Calculated properties

Q: What does r²SCAN+U give for Mn2O3F (Imma)?
A: The net spin moment is 1.17 Bohr magnetons per atom.

Q: What does r²SCAN+U give for Mg3MnO4 (I4/mmm)?
A: The distance between the nearest magnesium and oxygen atoms is 2.06 angstrom and the distance between the nearest manganese and oxygen atoms is 2.14 angstrom.

Task: estimate the r²SCAN+rVV10 result for GeVSe3 (P21/m).
Answer: elastic stiffness constant C44 5.2 GPa, elastic stiffness constant C55 13.1 GPa, elastic stiffness constant C66 44.8 GPa, elastic stiffness constant C15 0.9 GPa, elastic stiffness constant C25 0.5 GPa and elastic stiffness constant C35 -0.5 GPa

Q: What does HSE06 with spin-orbit coupling where it matters, over all directions give for Bi2CdO4 (I4/mmm)?
A: The conduction-band effective mass is 0.32 m_0.

Task: estimate the DFT (PBEsol) result for MnCoCdSi (P4mm) (+3.6% equibiaxial strain in (100), other strain components zero).
Answer: net spin moment 0.66 Bohr magnetons per atom

Q: What does r²SCAN+U shifted to the HSE06 gap give for Na3NiSc2O6 (C2/m)?
A: The theoretical onset–gap separation (E_onset − E_gap) is 0.04 eV, the direct absorption onset at α = 10 μm⁻¹ is 2.84 eV, the α at 589 nm (direct transitions only) is 0.00 per μm and the theoretical maximum power conversion efficiency of a 0.5 μm thick solar cell from direct absorption is 8.8 %.

Task: estimate the r2SCAN meta-GGA result for Sr2PtGe (P21/m).
Answer: rigidity modulus 17.7 GPa, elastic modulus (E) 47.2 GPa, Poisson's ratio (μ) 0.33, mass per unit volume 6.45 g/cm³, bulk modulus under hydrostatic loading 45.5 GPa and universal elastic anisotropy index 1.4

Task: estimate the r2SCAN meta-GGA result for LaCu6In6 (Immm).
Answer: lightness in the CIE L*a*b* color space 85, CIELAB a* (+ red, − green) -2, colour coordinate b* 7 and chroma in the CIE L*a*b* colour space 7

Q: What does r²SCAN shifted to the HSE06 gap give for Hf2ON2 (P1)?
A: The long-wavelength index of refraction is 2.47, the ε_∞ is 6.12, the real refractive index (589 nm) is 2.57, the Δn(λ → ∞) is 0.030, the optical birefringence at 589 nm is 0.036 and the V-number is 21.

Q: What does r2SCAN meta-GGA give for Na2BaCuV2O8 (C2/c)?
A: The distance to the convex hull is 1 meV atom⁻¹, the cohesive energy E_c is 5.30 eV atom⁻¹ and the mass per unit volume is 4.24 g/cm³.

Q: What does HSE06 hybrid DFT give for Tl2SrUBr8 (P-1)?
A: The theoretical band gap E_g is 2.72 eV.

Task: estimate the r²SCAN+U result for MgVO3 (Cmcm).
Answer: specific heat (300 K) 0.728 J/(g K)

Task: estimate the r²SCAN+rVV10 result for LuH2Cl (R-3m) (lattice fixed to that of LuH2Br).
Answer: theoretical band gap E_g 2.06 eV

Q: What does PBEsol0 give for InMnGaF6 (P312) (+3% equibiaxial strain in (0001), other strain components zero)?
A: The lowest zone-center optical phonon frequency (negative if imaginary) is 34.35 cm-1.

Task: estimate the r2SCAN meta-GGA result for SrMg9Au2 (I41/amd).
Answer: V/N 22.7 Å³ per atom

Task: estimate the r2SCAN meta-GGA result for Ti3TcRh2 (P4/mmm).
Answer: main component V_zz of the EFG tensor at Tc 6.98 ×10²¹ V/m², Tc-site field-gradient asymmetry parameter 0.00, modulus of the technetium nuclear quadrupole coupling e²Qq/h 21.8 MHz, highest-frequency Tc NQR line 3.63 MHz, main component V_zz of the EFG tensor at Rh -4.94 ×10²¹ V/m² and Rh-site field-gradient asymmetry parameter 0.00

Q: What does HSE06 hybrid DFT give for Cd5S4Se (R3m)?
A: The theoretical band gap E_g is 1.69 eV.

Q: What does r²SCAN+rVV10 with HSE06 band edges give for an orthorhombic Sb2S3 (100)/orthorhombic ZnGeN2 (010) stack?
A: The VBM of Sb2S3 relative to ZnGeN2 is 1.05 eV and the CBM of Sb2S3 relative to ZnGeN2 is -0.43 eV.

Q: What does r²SCANh give for chalcopyrite GaAlAs2 (I-42d)?
A: The theoretical band gap E_g is 2.23 eV.

Task: estimate the r²SCAN+rVV10 result for BaGaBi (P3m1).
Answer: hole effective mass m_h* in the (001) plane 0.24 m_0 and c-axis hole mass m_h,c 0.49 m_0

Task: estimate the r2SCAN meta-GGA result for FeNiAu2 (P4mm) (remark: doubtful: it relaxed to a cell whose proportions differ from the given one's by over 8%).
Answer: density of states N(E) averaged over approximately E_F ± 0.4 eV 0.543 states/eV per atom, spin polarization ratio near the Fermi energy -46.64 % and maximum atom-resolved spin moment 3.194 Bohr magnetons

Q: What does HSE06 + spin-orbit coupling give for ZnO/Cd0.0625Zn0.9375O on GaN(10−10) (remark: this method failed a lab check: barrier for holes)?
A: The VBM of ZnO relative to Cd0.0625Zn0.9375O is -0.0350 eV.

Task: estimate the DFT (PBEsol) result for Li2CuSbSe4 (I-42m).
Answer: theoretical band gap E_g 0.25 eV

Task: estimate the DD-RSH-CAM with spin-orbit coupling result for Bi2O3 (I-43d).
Answer: offset of the lowest direct gap above the band gap calculated with DD-RSH-CAM 0.00 eV